Simulation summary

Within r2SCAN+U, Ni1 O9 P3 Tl1 (R3) is found to have a net moment per formula unit of 2.00 μB.
Br6 In1 Pb1 Pu1 (P-31c) was studied in r2SCAN+rVV10, where its net moment per formula unit equals 5.00 μB.
B1 C3 Fe1 Mn3 (Pm) was studied in DFT-PBEsol (remark: another spin order may be lower), where its net moment per formula unit equals 5.27 μB.
Within DFT (r2SCAN), Na4Ti3V2O12 (P-3) (remark: another spin order may be lower) is found to have a net moment per formula unit of 2.00 μB.
Within r2SCAN+rVV10, C5H11PN2F4 (P-1) is found to have a net moment per formula unit of 0.00 μB.
Within DFT (r2SCAN), Ag1 F1 (R-3m) is found to have a net moment per formula unit of 0.00 μB.
Within DFT (r2SCAN), Ca1 Hg1 Se2 (R-3m) is found to have a net moment per formula unit of 0.00 μB.
Al2 Se1 Si1 (I-42d) was studied in DFT (r2SCAN), where its net moment per formula unit equals 0.00 μB.
Gd2 Mn1 O7 Sb1 (Imma) was studied in r2SCAN+U, where its net moment per formula unit equals 11.0 μB.
Li1 N2 W1 (P6_3/mmc) was studied in DFT (r2SCAN), where its net moment per formula unit equals 0.51 μB.
Al4 Au1 Pt1 (P4/mmm) was studied in DFT (r2SCAN), where its net moment per formula unit equals 0.00 μB.
Br2 Hg1 Mn1 (C2/m) was studied in PBEsol+U, where its net moment per formula unit equals 0.00 μB.
Within r2SCAN+U, Ca27Mn4SnO32 (Cmmm) is found to have a net moment per formula unit of 0.00 μB.
Within DFT (r2SCAN), Bi1 Ga1 O7 Y2 (Imma) is found to have a net moment per formula unit of 0.00 μB.
Mn1 O1 (Cmc2_1) was studied in vdW-DF-cx, where its net moment per formula unit equals 0.00 μB.
Ca4 Ga3 Si5 (P-6m2) was studied in DFT (r2SCAN), where its net moment per formula unit equals 0.00 μB.